Calculated properties

Within r2SCAN with the coupling to phonons, CaPdSi3 in #107 (spin-orbit: if heavy) is found to have a Sommerfeld constant from r2SCAN with any spin-orbit coupling correction included of 5.59 mJ/(mol K²).